Calculated properties

compound	symmetry	functional	anisotropic Eliashberg T_c (r2SCAN, with any spin-orbit correction) [K]
La5N4H	C2/m	anisotropic Eliashberg theory in r²SCAN	1.6